r2SCAN run on La5B2N6 in C2/m finished: absorption of a small sphere in water (400 to 700 nm) = 7.5 μm²/μm³, absorption of a small sphere in water (700 to 1350 nm) = 5.1 μm²/μm³
r2SCAN+rVV10 run on 1T-TaS2 in P-3m1 finished: absorption of a small sphere in water (400 to 700 nm) = 26 μm²/μm³, absorption of a small sphere in water (700 to 1350 nm) = 7.6 μm²/μm³
r2SCAN+rVV10 run on Y8P3Te3S in R-3m finished: absorption of a small sphere in water (400 to 700 nm) = 18 μm²/μm³, absorption of a small sphere in water (700 to 1350 nm) = 14 μm²/μm³
r2SCAN run on Mn-V-Ga compound Mn2VGa in P4/mmm finished: absorption of a small sphere in water (400 to 700 nm) = 11 μm²/μm³, absorption of a small sphere in water (700 to 1350 nm) = 4.9 μm²/μm³
r2SCAN run on Cu3SnSeS3 in Cm finished: absorption of a small sphere in water (400 to 700 nm) = 11 μm²/μm³, absorption of a small sphere in water (700 to 1350 nm) = 14 μm²/μm³
r2SCAN run on Sc2PdAu in Fm-3m finished: absorption of a small sphere in water (400 to 700 nm) = 29 μm²/μm³, absorption of a small sphere in water (700 to 1350 nm) = 7.9 μm²/μm³
r2SCAN run on nickel platinum germanide (NiPt3Ge4) in Pm finished: absorption of a small sphere in water (400 to 700 nm) = 12 μm²/μm³, absorption of a small sphere in water (700 to 1350 nm) = 5.7 μm²/μm³
r2SCAN run on yttrium copper aluminum germanide (Y2Cu4AlGe3) in P-4m2 finished: absorption of a small sphere in water (400 to 700 nm) = 15 μm²/μm³, absorption of a small sphere in water (700 to 1350 nm) = 7.4 μm²/μm³